Calculated properties

orthorhombic BaCu<sub>2</sub>Sb<sub>4</sub> [Fddd, #70]
functional: r²SCAN+rVV10
avg. Bader vol. (Ba): 31.1 Å3
avg. Bader vol. (Cu): 17.9 Å3
avg. Bader vol. (Sb): 33.2 Å3

orthorhombic PtCu<sub>2</sub>Au [Pmmm, #47]
functional: DFT (r2SCAN)
formation energy per atom: -0.13 eV per atom